Task: estimate the r2SCAN+rVV10 result for Ac2SiI2 (space group R-3m).
Answer: Cv(50 K) 71.5 J/(mol K), Cv(100 K) 102.0 J/(mol K), Cv(200 K) 117.5 J/(mol K), Cv(298 K) 121.5 J/(mol K), Cv(600 K) 124.0 J/(mol K) and Cv(1000 K) 124.5 J/(mol K)

Q: What does r²SCAN give for KNaZnO2 (space group C2/c)?
A: The Cv(50 K) is 26.0 J/(mol K), the Cv(100 K) is 59.0 J/(mol K), the Cv(200 K) is 94.0 J/(mol K), the Cv(298 K) is 108.0 J/(mol K), the Cv(600 K) is 120.0 J/(mol K) and the Cv(1000 K) is 123.0 J/(mol K).

Q: What does r2SCAN+U give for Mn3CrO8 (space group P6_3mc)?
A: The Cv(50 K) is 12 J/(mol K), the Cv(100 K) is 52 J/(mol K), the Cv(200 K) is 146 J/(mol K), the Cv(298 K) is 208 J/(mol K), the Cv(600 K) is 271 J/(mol K) and the Cv(1000 K) is 289 J/(mol K).

Task: estimate the r2SCAN+U result for Ca5Mn4O9 (space group Cm).
Answer: Cv(50 K) 45 J/(mol K), Cv(100 K) 162 J/(mol K), Cv(200 K) 319 J/(mol K), Cv(298 K) 380 J/(mol K), Cv(600 K) 430 J/(mol K) and Cv(1000 K) 441 J/(mol K)

Task: estimate the r²SCAN result for alpha-lithium oxide (Li2O).
Answer: Cv(50 K) 1.2 J/(mol K), Cv(100 K) 9.9 J/(mol K), Cv(200 K) 35.4 J/(mol K), Cv(298 K) 51.3 J/(mol K), Cv(600 K) 67.5 J/(mol K) and Cv(1000 K) 72.0 J/(mol K)
In experiments on it, the heat capacity is 54.1 J/(mol K) (298 K).

Q: What does r²SCAN give for caesium tetrafluoroborate (CsBF4) (space group Pnma)?
A: The Cv(50 K) is 52.2 J/(mol K), the Cv(100 K) is 71.4 J/(mol K), the Cv(200 K) is 93.6 J/(mol K), the Cv(298 K) is 109.2 J/(mol K), the Cv(600 K) is 133.2 J/(mol K) and the Cv(1000 K) is 142.8 J/(mol K).

Task: estimate the r2SCAN+rVV10 result for manganese phosphorus trisulfide (MnPS3) (space group R-3).
Answer: Cv(50 K) 24.0 J/(mol K), Cv(100 K) 58.5 J/(mol K), Cv(200 K) 92.5 J/(mol K), Cv(298 K) 106.5 J/(mol K), Cv(600 K) 119.5 J/(mol K) and Cv(1000 K) 122.5 J/(mol K)

Q: What does r²SCAN give for Cd2P3I (space group C2/c)?
A: The Cv(50 K) is 55.8 J/(mol K), the Cv(100 K) is 89.4 J/(mol K), the Cv(200 K) is 122.4 J/(mol K), the Cv(298 K) is 135.0 J/(mol K), the Cv(600 K) is 145.8 J/(mol K) and the Cv(1000 K) is 148.2 J/(mol K).

Q: What does r2SCAN+rVV10 give for LaGaSe2 (space group Cm)?
A: The Cv(50 K) is 39.6 J/(mol K), the Cv(100 K) is 74.4 J/(mol K), the Cv(200 K) is 92.0 J/(mol K), the Cv(298 K) is 96.4 J/(mol K), the Cv(600 K) is 98.8 J/(mol K) and the Cv(1000 K) is 99.6 J/(mol K).

Task: estimate the r²SCAN result for Co2GaAl (space group Fm-3m).
Answer: Cv(50 K) 10.4 J/(mol K), Cv(100 K) 43.2 J/(mol K), Cv(200 K) 77.6 J/(mol K), Cv(298 K) 88.8 J/(mol K), Cv(600 K) 96.8 J/(mol K) and Cv(1000 K) 98.8 J/(mol K)

Task: estimate the r2SCAN+U result for Li2VO(SO4)2 (space group I4cm).
Answer: Cv(50 K) 41 J/(mol K), Cv(100 K) 92 J/(mol K), Cv(200 K) 172 J/(mol K), Cv(298 K) 224 J/(mol K), Cv(600 K) 298 J/(mol K) and Cv(1000 K) 328 J/(mol K)

Task: estimate the r2SCAN+rVV10 result for Mg2Ga2SeS4 (space group P-3m1).
Answer: Cv(50 K) 45.0 J/(mol K), Cv(100 K) 110.7 J/(mol K), Cv(200 K) 178.2 J/(mol K), Cv(298 K) 201.6 J/(mol K), Cv(600 K) 218.7 J/(mol K) and Cv(1000 K) 222.3 J/(mol K)

Task: estimate the r²SCAN result for zinc tellurite (ZnTeO3) (space group Pbca).
Answer: Cv(50 K) 23.5 J/(mol K), Cv(100 K) 50.5 J/(mol K), Cv(200 K) 82.0 J/(mol K), Cv(298 K) 98.5 J/(mol K), Cv(600 K) 116.5 J/(mol K) and Cv(1000 K) 121.5 J/(mol K)

Task: estimate the r²SCAN result for CuMg2O3 (space group C2/m).
Answer: Cv(50 K) 7.8 J/(mol K), Cv(100 K) 36.6 J/(mol K), Cv(200 K) 89.4 J/(mol K), Cv(298 K) 115.8 J/(mol K), Cv(600 K) 139.8 J/(mol K) and Cv(1000 K) 145.8 J/(mol K)

Q: What does r²SCAN give for K4CaNp3O12 (space group Im-3m)?
A: The Cv(50 K) is 104 J/(mol K), the Cv(100 K) is 236 J/(mol K), the Cv(200 K) is 368 J/(mol K), the Cv(298 K) is 424 J/(mol K), the Cv(600 K) is 476 J/(mol K) and the Cv(1000 K) is 490 J/(mol K).

Q: What does r²SCAN give for lanthana (La2O3) (space group R-3c)?
A: The Cv(50 K) is 23.5 J/(mol K), the Cv(100 K) is 57.5 J/(mol K), the Cv(200 K) is 95.0 J/(mol K), the Cv(298 K) is 109.0 J/(mol K), the Cv(600 K) is 120.5 J/(mol K) and the Cv(1000 K) is 123.0 J/(mol K).
Experiment gives La2O3 (P-3m1) a heat capacity of 109 J/(mol K) (300 K).